Simulation summary

LDA predicts that Os4IrCoSi2 (space group P-4m2) has a unit cell volume of 102.5 Å³ and a number of formula units Z of 1. PET-MAD-S 1.6 (machine-learned potential) gives NaCl-type LaAs a unit cell volume of 232.8 Å³ and a number of formula units Z of 4. r2SCAN+rVV10 gives orthorhombic strontium cadmium antimonide (SrCd2Sb2) (space group Pnma) a unit cell volume (Z = 4) of 599.8 Å³ and a volume per atom of 29.99 Å³. GGA-PBE gives monoclinic gallium aluminum nitride (GaAlN2) (space group Pm) a unit cell volume of 179.1 Å³, a number of formula units Z of 4 and a volume per atom of 11.19 Å³. r²SCAN gives triclinic ZnIn3PTe2Se2 (space group P1) a unit cell volume of 268.2 Å³, a number of formula units Z of 1 and a volume per atom of 29.80 Å³. vdW-DF3-opt2 gives CdI2-type MgBr2 a unit cell volume of 79.05 Å³ and a number of formula units Z of 1. r2SCAN+rVV10 gives monoclinic NbBr2F (space group C2/m) a unit cell volume (16 atoms) of 378.1 Å³. GGA-PBEsol predicts that fluorite-type GeO2 has a unit cell volume of 108.7 Å³ and a number of formula units Z of 4. r²SCAN predicts that tetragonal magnesium iron phosphide (MgFeP) (space group P4/nmm) has a unit cell volume of 88.08 Å³ and a number of atoms in the cell of 6. r²SCAN gives orthorhombic La-Ru compound La2Ru (space group Pnma) a unit cell volume (Z = 4) of 384.5 Å³. MACE-MPA-0 (machine-learned potential) gives monoclinic Sn4Si4C5Ge3 (space group Pm) a unit cell volume (Z = 1) of 276.2 Å³ and a volume per atom of 17.26 Å³. r2SCAN+D3(BJ) gives orthorhombic beryllium zinc bromide (BeZnBr4) (space group I222) a unit cell volume of 342.8 Å³ and a number of formula units Z of 2. r²SCAN predicts that rhombohedral lanthanum palladium copper oxide (La2PdCuO6) (space group R-3) has a unit cell volume (hexagonal axes) of 365.8 Å³, a number of formula units Z of 3 and a volume per atom of 12.19 Å³. HSE gives tetragonal Zr-Ir-Ga compound ZrIr2Ga (space group I4/mmm) a unit cell volume of 125.4 Å³, a number of atoms in the cell of 8 and a volume per atom of 15.67 Å³. GAM predicts that orthorhombic strontium bismuth sulfide (Sr2Bi2S7) (space group Imma) has a unit cell volume (Z = 4) of 1239 Å³. r²SCAN gives orthorhombic tantalum ruthenium boride (Ta2Ru5B4) (space group Pbam) a unit cell volume (Z = 2) of 252.6 Å³ and a volume per atom of 11.48 Å³. MACE-MPA-0 (machine-learned potential) gives orthorhombic Fe-Co-Pt-Pd compound FeCoPtPd (space group Pmmm) a unit cell volume (Z = 1) of 55.21 Å³. rVV10 predicts that hexagonal Bi-Cu compound BiCu (space group P63/mmc) has a unit cell volume of 89.92 Å³ and a number of atoms in the cell of 4. r²SCAN gives ZrGeSiO6 (space group P2) a unit cell volume of 163.8 Å³ and a number of atoms in the cell of 9. HSE12 gives monoclinic Fe-Pd-Ni compound FePd3Ni2 (space group P2/m) (remark: doubtful: it relaxed to a cell whose proportions differ from the given one's by over 8%) a unit cell volume of 83.46 Å³ and a number of atoms in the cell of 6. rigid-ion Morse (force field) gives orthorhombic magnesium zinc oxide (MgZnO2) (space group Ima2) a unit cell volume (32 atoms) of 380.2 Å³. GGA-PBEsol predicts that hexagonal Ba-Li-Co compound BaLi9Co2 (space group P6/mmm) has a unit cell volume (12 atoms) of 220.7 Å³. LDA predicts that A15 Ti3Pt has a unit cell volume of 120.0 Å³ and a number of formula units Z of 2. WC predicts that tetragonal Y-Ag-Al compound Y3Ag2Al (space group P4/mmm) has a unit cell volume of 137.8 Å³ and a number of atoms in the cell of 6.